{"formula": "monoclinic Na2Cr(CO3)(PO4)", "sg": "P2_1/m, No. 11", "xc": "r2SCAN+U", "magnetic moment [Bohr magnetons per atom]": 0.0}
{"formula": "rhombohedral La2CoCrO6", "sg": "R-3, No. 148", "xc": "r2SCAN+U", "magnetic moment [Bohr magnetons per atom]": 0.3}